First-principles data

HSEsol run on CsRbGe₂Br₆ in Fm3̄m, no. 225 finished: unit-cell volume = 1306 Å³, number of atoms in the cell = 40
MACE-MPA-0 (machine-learned potential) run on hafnium zirconium oxide (Hf₃ZrO₈) in Pmm2, no. 25 finished: unit-cell volume = 136.8 Å³, number of formula units Z = 1
r²SCAN run on indium tantalum oxide (InTaO₃) in R3̄, no. 148 finished: unit-cell volume (hexagonal axes) = 528.3 Å³, number of formula units Z = 6
PET-OMat-S (machine-learned potential) run on CsCl-type IrAl finished: unit-cell volume = 27.39 Å³, number of atoms in the cell = 2, volume per atom = 13.69 Å³